compound & space group & method & Cv (T = 50 K) [J/(mol K)] & Cv (T = 100 K) [J/(mol K)] & Cv (T = 200 K) [J/(mol K)] & Cv (T = 298 K) [J/(mol K)] & Cv (T = 600 K) [J/(mol K)] & Cv (T = 1000 K) [J/(mol K)] \\
\hline
YbZn2P2 & P-3m1 & DFT (r2SCAN) & 38.0 & 75.0 & 106.0 & 115.5 & 122.5 & 124.0 \\
orthorhombic ZrBiAgS$_{4}$ & No. 74 & DFT (r2SCAN) & 57.4 & 107.8 & 150.5 & 162.4 & 171.5 & 173.6 \\
A15 IrV$_{3}$ & - & DFT (r2SCAN) & 13.6 & 47.6 & 80.4 & 90.0 & 97.2 & 98.8 \\
orthorhombic SnSr$_{2}$S$_{4}$ & No. 40 & r²SCAN+rVV10 & 56.0 & 107.1 & 149.1 & 161.7 & 171.5 & 173.6 \\
trigonal PtFeSbO$_{6}$ & No. 163 & r²SCAN+U & 18.0 & 56.7 & 122.4 & 162.9 & 205.2 & 216.9 \\
cubic GaYb & No. 221 & DFT (r2SCAN) & 27.4 & 41.8 & 47.6 & 48.8 & 49.6 & 49.8 \\
CsK2Ho(PO4)2 & P-3m1 & DFT (r2SCAN) & 77 & 150 & 217 & 256 & 312 & 335 \\
MgZn3Se4 & I-42m & DFT (r2SCAN) & 64.0 & 128.0 & 175.2 & 188.0 & 196.8 & 198.4 \\